Computed values

Compound & Space group & Functional & Rb-site V$_{zz}$ [×10²¹ V/m²] & EFG asymmetry (Rb) & Absolute value of the nuclear quadrupole coupling constant of rubidium [MHz] & Highest zero-field quadrupole resonance frequency of the Rb nuclei [MHz] \\
\hline
orthorhombic Rb$_2$PuF$_5$ & Pnma & r2SCAN+U & -3.06 & 0.93 & 9.89 & 5.61 \\